La6Co3Ag (P21/m); DFT (r2SCAN); 5d-projected local density of states at the Fermi level per eV per lanthanum atom: 0.71; 4f-projected local density of states at the Fermi level per eV per lanthanum atom: 0.063; 3d-projected local density of states at the Fermi level per eV per cobalt atom: 0.22; 4d-projected local density of states at the Fermi level per eV per silver atom: 0.026
Cs2RbPu3F12 (R-3m); r2SCAN+U; NN Pu–F separation: 2.22 Å; NN Cs–F separation: 2.87 Å; NN Rb–F separation: 3.07 Å
BaAc₂H₈ (barium actinium hydride) (No. 71); DFT (r2SCAN); formation energy from the elements: -0.67 eV atom⁻¹
CuGeOS (No. 129); DFT (r2SCAN); average DOS within approximately ±0.2 eV of the Fermi level: 0.334 states/eV per atom
CaSb₂TiO₆ (No. 146); HSE06+BSE; binding energy of the first direct exciton: 0.740 eV; lowest dipole-allowed exciton energy: 3.318 eV; refractive index at λ = 589 nm from the Bethe–Salpeter equation: 2.492
HfZrCoAs (hafnium zirconium cobalt arsenide), (100)-oriented film, film thickness ~10 Å, plane indexed on the ordered lattice; DFT-PBEsol; average DOS within approximately ±0.2 eV of the Fermi level: 0.755 states/eV per atom
MgFeAlO₄ (magnesium iron aluminum oxide) (No. 91); r2SCAN+U; volume per atom: 9.9 Å^3/atom
Hf₂B₃C (No. 44); RPA@r2SCAN; formation energy from the elements: -0.64 eV atom⁻¹
Zr4TiFe5 (P4/mmm); DFT (r2SCAN); calculated band gap Eg: 0.00 eV
Pt₄Au₂Si₇ (platinum gold silicide) (No. 12); DFT (r2SCAN); calculated band gap Eg: 0.00 eV
GaBAs₂ (No. 160); M08-SO; calculated minimum direct energy gap: 3.264 eV
Na₂CaMgAs₂ (sodium calcium magnesium arsenide) (No. 115); hybrid DFT (HSE06); calculated band gap Eg: 1.67 eV
ThTc2Al10 (Cmcm); DFT (r2SCAN); root mean square Fermi velocity: 2.45 10⁵ m/s; plasma energy along the a direction: 1.95 eV; ħω_p,b: 1.93 eV; Drude plasma frequency for E ∥ c: 2.40 eV
TlCrPuO6 (P-31c); r2SCAN+U; n(Pu 6d) per atom summed over filled states: 1.5; band center ε_6d − E_VBM of occupied Pu states: -4.32 eV; n(Pu 5f) per atom summed over filled states: 4.7; band center ε_5f − E_VBM of occupied Pu states: -2.30 eV; n(O 2p) per atom summed over filled states: 4.7; band center ε_2p − E_VBM of occupied O states: -3.25 eV
C9H10EuN3O9 (P-1); r2SCAN+rVV10; energy above hull (E_hull): 159 meV atom⁻¹; E_coh: 5.05 eV atom⁻¹; crystal density: 2.36 g/cm3
hexagonal MoTe₂; r2SCAN+rVV10; interlayer slip barrier per unit area: 3.79 meV Å⁻²; barrier height for layer gliding (at the higher-barrier gap where there are two): 3.79 meV Å⁻²